Computed values

[r2SCAN+rVV10] BaBi4O6Cl2 (I4/mmm): E above hull = 132 meV per atom, cohesive energy per atom = 4.10 eV per atom, D(EF) = 0.08 per eV per atom, bare electronic specific heat coefficient γ = 2.3 mJ/(mol K²), calculated density = 7.80 g cm⁻³, SOC-corrected formation energy = -1.500 eV per atom
[r²SCAN] Mg3PdGa (Pmmn): E above hull = 27 meV per atom, cohesive energy per atom = 2.81 eV per atom, D(EF) = 0.33 per eV per atom, bare electronic specific heat coefficient γ = 3.90 mJ/(mol K²), calculated density = 4.42 g cm⁻³
[r²SCAN] Ag2Ga7 (No. 162): E above hull = 106 meV per atom, cohesive energy per atom = 2.74 eV per atom, D(EF) = 0.36 per eV per atom, bare electronic specific heat coefficient γ = 7.65 mJ/(mol K²), calculated density = 7.45 g cm⁻³
[r²SCAN] RuIr2 (P-3m1): E above hull = 23 meV per atom, cohesive energy per atom = 6.87 eV per atom, D(EF) = 0.89 per eV per atom, bare electronic specific heat coefficient γ = 6.33 mJ/(mol K²), calculated density = 19.23 g cm⁻³, SOC-corrected formation energy = -0.028 eV per atom
[r2SCAN+rVV10] orthorhombic palladium diselenide (PdSe2): heat capacity at constant volume (50 K) = 24.6 J/(mol K), heat capacity at constant volume (100 K) = 48.9 J/(mol K), heat capacity at constant volume (200 K) = 66.0 J/(mol K), heat capacity at constant volume (298 K) = 70.5 J/(mol K), heat capacity at constant volume (600 K) = 73.8 J/(mol K), heat capacity at constant volume (1000 K) = 74.4 J/(mol K)
[r²SCAN] Tb3CuAl3Ge2 (No. 189): E above hull = 0.0 meV per atom, D(EF) = 0.38 per eV per atom, bare electronic specific heat coefficient γ = 8.01 mJ/(mol K²), calculated density = 7.19 g cm⁻³
[r²SCAN] Mg4HfZn5 (No. 123): E above hull = 58 meV per atom, cohesive energy per atom = 2.17 eV per atom, D(EF) = 0.30 per eV per atom, bare electronic specific heat coefficient γ = 7.1 mJ/(mol K²), calculated density = 5.78 g cm⁻³, SOC-corrected formation energy = -0.109 eV per atom
[r²SCAN] diruthenium phosphide (Ru2P) (No. 189): E above hull = 65 meV per atom, cohesive energy per atom = 5.73 eV per atom, D(EF) = 0.75 per eV per atom, bare electronic specific heat coefficient γ = 5.28 mJ/(mol K²), calculated density = 9.80 g cm⁻³; vs measured: Ru2P (Pnma): density = 9.855 g/cm³ (x-ray)
[r²SCAN] TaPd4Cu3 (I4/mmm): E above hull = 44 meV per atom, cohesive energy per atom = 4.75 eV per atom, D(EF) = 0.46 per eV per atom, bare electronic specific heat coefficient γ = 8.64 mJ/(mol K²), calculated density = 11.84 g cm⁻³, SOC-corrected formation energy = -0.249 eV per atom
[r2SCAN, quasi-harmonic to first order, at constant pressure, with the electrons' part, if any] Ti4InC2 (No. 63): CP (r²SCAN, T = 300 K) = 145.6 J/(mol K)
[r²SCAN] Sc3HfAl4 (No. 51): E above hull = 49 meV per atom, cohesive energy per atom = 4.53 eV per atom, D(EF) = 0.57 per eV per atom, bare electronic specific heat coefficient γ = 10.72 mJ/(mol K²), calculated density = 4.59 g cm⁻³, SOC-corrected formation energy = -0.429 eV per atom
[r2SCAN+rVV10] EuMg5Sb4 (No. 164): E above hull = 6 meV per atom, cohesive energy per atom = 2.96 eV per atom, D(EF) = 0.08 per eV per atom, bare electronic specific heat coefficient γ = 1.8 mJ/(mol K²), calculated density = 4.59 g cm⁻³, SOC-corrected formation energy = -0.695 eV per atom
[r2SCAN+U] CrWO4 (No. 65): heat capacity at constant volume (50 K) = 10.2 J/(mol K), heat capacity at constant volume (100 K) = 34.8 J/(mol K), heat capacity at constant volume (200 K) = 81.0 J/(mol K), heat capacity at constant volume (298 K) = 107.4 J/(mol K), heat capacity at constant volume (600 K) = 136.2 J/(mol K), heat capacity at constant volume (1000 K) = 144.6 J/(mol K)
[PBEsol+DMFT] Sc2PdAg (No. 123): electronic specific-heat coefficient γ = 7.220 mJ/(mol K²)
[r²SCAN] HfTi5Ru4 (No. 123): E above hull = 37 meV per atom, cohesive energy per atom = 6.15 eV per atom, D(EF) = 0.45 per eV per atom, bare electronic specific heat coefficient γ = 10.7 mJ/(mol K²), calculated density = 8.88 g cm⁻³, SOC-corrected formation energy = -0.653 eV per atom
[PBEsol+DMFT] Nb3CoAl3Ga2 (P-62m), on the lattice of Nb3CoAl3Si2: electronic specific-heat coefficient γ = 35.883 mJ/(mol K²)
[r²SCAN] Ti3Ru5P4 (Pm): E above hull = 0.0 meV per atom, cohesive energy per atom = 5.90 eV per atom, D(EF) = 0.52 per eV per atom, bare electronic specific heat coefficient γ = 14.6 mJ/(mol K²), calculated density = 7.93 g cm⁻³
[r2SCAN+rVV10] CeHBr (No. 166): E above hull = 0.0 meV per atom, cohesive energy per atom = 4.09 eV per atom, D(EF) = 0.30 per eV per atom, bare electronic specific heat coefficient γ = 2.10 mJ/(mol K²), calculated density = 5.23 g cm⁻³
[r²SCAN] LaPd2Zn9 (No. 141): E above hull = 0.0 meV per atom, cohesive energy per atom = 2.54 eV per atom, D(EF) = 0.46 per eV per atom, bare electronic specific heat coefficient γ = 13.0 mJ/(mol K²), calculated density = 8.12 g cm⁻³
[r²SCAN] InSiCN (P3m1): entropy at 298.15 K = 59.92 J/(mol K)
[r²SCAN] CoSn3 with platinum occupying 4 out of 8 cobalt sites and indium occupying 10 out of 24 tin sites: volume change vs. the unreacted elements = -4.69 %, formation energy (E_form) = -0.192 eV/atom, energy relative to the lowest-energy decomposition products = 0.039 eV/atom
[PBEsol+DMFT] ε-titanium(II) oxide (TiO): electronic specific-heat coefficient γ = 0.534 mJ/(mol K²)
[r2SCAN+rVV10] AuBi (No. 225): E above hull = 34 meV per atom, cohesive energy per atom = 3.15 eV per atom, D(EF) = 0.46 per eV per atom, bare electronic specific heat coefficient γ = 2.20 mJ/(mol K²), calculated density = 13.48 g cm⁻³, SOC-corrected formation energy = 0.085 eV per atom
[PBEsol+DMFT] MgMoIr2 (No. 123): electronic specific-heat coefficient γ = 5.596 mJ/(mol K²)